Computed values

Q: What does r²SCAN give for RuIrCu (P4/nmm)?
A: The phonon-limited in-plane resistivity ρab at room temperature is 13.46 μΩ cm, the e-ph resistivity at room temperature (I ∥ c) is 24.21 μΩ cm, the λe-ph is 0.572 and the electron mean free path at room temperature is 5.559 nm.

Task: estimate the PBEsol result for Si4C3Ge (P-43m) (-1.5% isotropic strain within the (001) plane).
Answer: phonon-limited in-plane resistivity ρab at room temperature 39.25 μΩ cm, e-ph resistivity at room temperature (I ∥ c) 40.75 μΩ cm, λe-ph 0.241 and electron mean free path at room temperature 13.08 nm

Task: estimate the PBEsol result for ZrPt2Cu (I4/mmm) (same cell size and shape as TiPt2Cu).
Answer: phonon-limited in-plane resistivity ρab at room temperature 10.33 μΩ cm, e-ph resistivity at room temperature (I ∥ c) 4.428 μΩ cm, λe-ph 0.157 and electron mean free path at room temperature 17.88 nm

Q: What does r²SCAN give for Mg6Rh2Pd (P-3m1)?
A: The phonon-limited in-plane resistivity ρab at room temperature is 6.130 μΩ cm, the e-ph resistivity at room temperature (I ∥ c) is 8.950 μΩ cm, the λe-ph is 0.143 and the electron mean free path at room temperature is 27.17 nm.

Task: estimate the r²SCAN result for LaIr2Zn2B (P4/mmm).
Answer: phonon-limited in-plane resistivity ρab at room temperature 26.48 μΩ cm, e-ph resistivity at room temperature (I ∥ c) 20.28 μΩ cm, λe-ph 0.152 and electron mean free path at room temperature 15.14 nm

Task: estimate the r²SCAN result for Mo2Si (I4/mmm).
Answer: phonon-limited in-plane resistivity ρab at room temperature 38.83 μΩ cm, e-ph resistivity at room temperature (I ∥ c) 38.26 μΩ cm, λe-ph 0.919 and electron mean free path at room temperature 2.881 nm